First-principles data

formula, symmetry, theory, volume [Å³/atom]
GaLaSi, Pmmm, MACE-MPA-0 (machine-learned potential), 22.5
TiMgGa, P63/mmc, r²SCAN+D3(BJ)-ATM, 16.8